First-principles data

Compound	Space group	Method	Result
ZnMg₃Ba₄Ge₄	I4̄2m	HSE06	unit-cell volume 679.4 Å³; number of formula units Z 2
Sn₃Pd₁₁Ni₂	P4/mmm	r2SCAN	unit-cell volume (16 atoms) 244.3 Å³
Ga₅AsSb₄	I4̄	r2SCAN	unit-cell volume 550.2 Å³; number of atoms in the cell 20
Hf3GeO2(AsO4)4	Cm	r2SCAN	unit-cell volume (Z = 2) 691.6 Å³
Rb₂TeSeS₄	P1	PBEsol	unit-cell volume 243.1 Å³; number of atoms in the cell 8; volume per atom 30.39 Å³
rock-salt NbC	Fm-3m	SCAN	unit-cell volume 89.55 Å³; number of formula units Z 4; volume per atom 11.19 Å³
rhombohedral silver bismuth selenide	-	PBEsol	unit-cell volume (hexagonal axes, 12 atoms) 285.0 Å³
Hf4W	I4/m	HSE06	unit-cell volume (10 atoms) 214.4 Å³; volume per atom 21.44 Å³
wurtzite-derived Mg₂PN₃	-	r2SCAN	unit-cell volume (Z = 4) 258.7 Å³
Mn₃Mg₁₀O₁₆	C2/m	r2SCAN+U	unit-cell volume (Z = 2) 573.0 Å³
Ti₃Hf₂CN₄	C2/m	LDA	unit-cell volume 203.0 Å³; number of atoms in the cell 20; volume per atom 10.15 Å³
GaAl₂Sc₃N₆	R3	PBEsol	unit-cell volume (hexagonal axes) 447.6 Å³; number of atoms in the cell 36
InGa₂Rh	I4̄m2	SCAN	unit-cell volume 129.7 Å³; number of formula units Z 2; volume per atom 16.21 Å³
SnGe₂S₃	Immm	PBEsol	unit-cell volume (12 atoms) 247.2 Å³; volume per atom 20.60 Å³
InSc₂N₃	Immm	HSE06	unit-cell volume (12 atoms) 141.1 Å³
Sn₂ZrSe₆	C2/m	rVV10	unit-cell volume 484.8 Å³; number of formula units Z 2